compound  space group  theory  remark  result
triclinic C₁₁H₂₄N₂O₄  P1  r²SCAN+rVV10  -  volume of the conventional unit cell 314.5 Å³; number of formula units Z 1
CsLaAsCl  R3m  PET-OMAD-S (machine-learned potential)  -  cell volume V (hexagonal axes, 12 atoms) 411.7 Å³; volume per atom 34.31 Å³
rhombohedral Hg₄ZnTe₅  R3m  r2SCAN  -  conventional cell volume (hexagonal axes) 1024 Å³; number of formula units Z 3
trigonal In₃AlAs₂Sb₂  P3m1  PBEsol  -  cell volume 238.9 Å³; number of formula units Z 1
CaNb2O6  C2/m  r2SCAN  -  volume of the conventional unit cell 248.0 Å³; number of formula units Z 2; volume per atom 13.78 Å³
monoclinic Mg₇Zn₂In₂  C2/m  r2SCAN  -  unit-cell volume 466.6 Å³; number of formula units Z 2; volume per atom 21.21 Å³
Zr2Mo3Al  P63/mmc  r2SCAN  -  volume of the unit cell 214.7 Å³; number of formula units Z 2; volume per atom 17.89 Å³
SrNiPdGeSi  Pma2  PBEsol  -  unit cell volume (20 atoms) 349.0 Å³
monoclinic Tl₂BiSbTe₄  C2/m  PBEsol  -  volume of the conventional unit cell (16 atoms) 528.8 Å³
rhombohedral Ga₂TeS  R3m  PBEsol  -  unit cell volume (hexagonal axes) 254.4 Å³; number of formula units Z 3
tetragonal Ba₂ScTaO₆  P4/mmm  LAK  -  volume of the unit cell 144.1 Å³; number of formula units Z 1
BaSi2  P4332  PBEsol  -  unit cell volume 298.4 Å³; number of atoms in the cell 12; volume per atom 24.86 Å³
Hg3ZnSeS2Te  Cm  HSE06  -  unit cell volume 438.0 Å³; number of formula units Z 2
1T-zirconium(IV) sulfide  -  MS2  -  cell volume 72.87 Å³; number of atoms in the cell 3; volume per atom 24.29 Å³
tetragonal Sr₂Au₄AgSn₃  P4̄m2  HSE06  -  cell volume V (10 atoms) 247.4 Å³; volume per atom 24.74 Å³
K4ZnAs2  R-3m  PET-MAD-S 1.6+D3(BJ) (machine-learned potential)  -  conventional cell volume (hexagonal axes) 739.8 Å³; number of formula units Z 3; volume per atom 35.23 Å³
triclinic AgSnF₆  P1̄  r²SCAN+rVV10  -  cell volume (Z = 1) 111.0 Å³
CaPt5Bi6  R32  PET-OMat-S (machine-learned potential)  -  cell volume V (hexagonal axes, Z = 3) 904.1 Å³
rhombohedral NiAl₂GeO₆  R3  r²SCAN+U  -  volume of the conventional unit cell (hexagonal axes) 270.6 Å³; number of atoms in the cell 30
inverse spinel magnesium indium oxide  Imma  r2SCAN  -  unit cell volume 350.8 Å³; number of atoms in the cell 28
orthorhombic Mg₂CuO₃  Immm  BLYP  doubtful  unit-cell volume 120.4 Å³; number of atoms in the cell 12; volume per atom 10.03 Å³
monoclinic SiO₂ (silicon dioxide)  P2₁  PBEsol  -  unit cell volume (Z = 4) 184.9 Å³
chalcopyrite CaGeN₂  -  r2SCAN  -  conventional cell volume (16 atoms) 210.2 Å³
orthorhombic CoRuNi₂Si₂  Pmn2₁  r2SCAN  -  conventional cell volume (Z = 2) 137.6 Å³; volume per atom 11.47 Å³
monoclinic CdSn₂I₆  C2/m  HSE06+D3  -  unit-cell volume 738.8 Å³; number of atoms in the cell 18
tetragonal SnHfGe₂  P4̄m2  PET-OMat-S (machine-learned potential)  -  unit-cell volume (4 atoms) 118.9 Å³
tetragonal ordered Zr₀.₅Ti₀.₅C  P4/mmm  r²SCAN-L  -  volume of the unit cell (4 atoms) 46.92 Å³
ZrSb  Fm-3m  PBE  -  conventional cell volume 200.2 Å³; number of formula units Z 4
cubic TiTaCr₄  F4̄3m  HSE06  -  volume of the conventional unit cell 316.6 Å³; number of formula units Z 4
fluorite-type lutetium dihydride  -  HISS+SOC  -  volume of the conventional unit cell (Z = 4) 125.6 Å³
cubic MnFeCo₂  Fm3̄m  r2SCAN  -  cell volume V (Z = 4) 183.7 Å³
delafossite CuCoO₂  -  PET-OMAD-S (machine-learned potential)  -  cell volume (hexagonal axes, Z = 3) 115.6 Å³